| crystal | space group | method | result |
|---|---|---|---|
| SrB2S4 | Cc | r2SCAN | cell volume 1872 Å³; number of formula units Z 12 |
| V4SbS8 | #216 | r2SCAN | cell volume (Z = 4) 1028 Å³; volume per atom 19.77 Å³ |
| Sn3O2F2 | #114 | r2SCAN | cell volume (28 atoms) 615.7 Å³; volume per atom 21.99 Å³ |
| Cd4S3Se | #215 | PBEsol | cell volume 205.0 Å³; number of formula units Z 1 |
| PdCu5Sn2 | Pmm2 | PBE | cell volume 119.6 Å³; number of atoms in the cell 8 |
| Li2MgF4 | #227 | r2SCAN | cell volume (56 atoms) 560.0 Å³ |
| CsYZnSe3 | Cmcm | PBE | cell volume 749.8 Å³; number of atoms in the cell 24 |
| CsAu2F3 | #71 | PET-MAD-S 1.6 (machine-learned potential) | cell volume (Z = 2) 244.3 Å³ |
| ZrSi2Ge3 | #156 | PBE | cell volume 145.0 Å³; number of atoms in the cell 6; volume per atom 24.17 Å³ |
| In3GaPAs3 | #1 | PBEsol | cell volume 208.6 Å³; number of formula units Z 1 |
| Zr3Pb | #194 | r2SCAN | cell volume 183.0 Å³; number of formula units Z 2 |
| Ni2GeSb | #187 | PBEsol | cell volume 60.93 Å³; number of formula units Z 1 |
| SrCuSbOSe2 | #11 | r2SCAN | cell volume (Z = 2) 254.9 Å³; volume per atom 21.24 Å³ |
| Mg3Cd4S5Se2 | R3m | PBEsol | cell volume (hexagonal axes, Z = 3) 1040 Å³ |
| Mo3Cu | #10 | MS-PBEl | cell volume (4 atoms) 59.11 Å³ |
| HfSiO4 | #216 | PET-OMAD-S+D3(BJ) (machine-learned potential) | cell volume 547.4 Å³; number of formula units Z 4 |
| Ca2CdWO6 | R3 | HSE06 | cell volume (hexagonal axes) 395.6 Å³; number of atoms in the cell 30 |
| BaHfPt | #129 | r2SCAN | cell volume (Z = 2) 170.5 Å³; volume per atom 28.42 Å³ |
| Cu2InAlSe4 | #82 | r2SCAN | cell volume 368.8 Å³; number of formula units Z 2; volume per atom 23.05 Å³ |
| AgAu3Cd2O8 | #2 | PBEsol | cell volume (14 atoms) 175.6 Å³ |
| BaBi2O4 | C2/m | rVV10 | cell volume (28 atoms) 550.2 Å³; volume per atom 19.65 Å³ |
| chalcocyanite (CuSO4) | - | optB86b-vdW | cell volume (24 atoms) 274.8 Å³ |
| SrO | #221 | r2SCAN | cell volume (2 atoms) 29.88 Å³ |
| ScInN2 | P4/mmm | SevenNet-0 (machine-learned potential) | cell volume 49.20 Å³; number of formula units Z 1 |